First-principles data

SnZnCu₂Se₃S [No. 1] by r2SCAN => K/G 2.38, v_l 4.39 km s⁻¹, transverse sound velocity 2.28 km s⁻¹, average sound velocity 2.55 km s⁻¹, Debye temperature (Θ_D) 270 K, minimum lattice contribution to the thermal conductivity 0.63 W/(m K)
Mg₄BaGe₃ [No. 123] by r2SCAN (remark: metallic, and in good metals electrons carry most of the heat) => K/G 1.15, v_l 5.27 km s⁻¹, transverse sound velocity 3.34 km s⁻¹, average sound velocity 3.68 km s⁻¹, Debye temperature (Θ_D) 383 K, minimum lattice contribution to the thermal conductivity 0.81 W/(m K)
RhSc₂Si₃ [No. 194] by r2SCAN (remark: metallic, and in good metals electrons carry most of the heat) => K/G 1.70, v_l 6.95 km s⁻¹, transverse sound velocity 3.99 km s⁻¹, average sound velocity 4.43 km s⁻¹, Debye temperature (Θ_D) 515 K, minimum lattice contribution to the thermal conductivity 1.3 W/(m K)
LaIrF7 [P21/c] by r2SCAN => K/G 1.76, v_l 3.53 km s⁻¹, transverse sound velocity 2.01 km s⁻¹, average sound velocity 2.23 km s⁻¹, Debye temperature (Θ_D) 264 K, minimum lattice contribution to the thermal conductivity 0.66 W/(m K)